Calculated properties

When the (100) surface of Hf2Zr2Os2PdPtSb4 in Pmm2 is calculated with r2SCAN, the electron work function is 4.03 eV.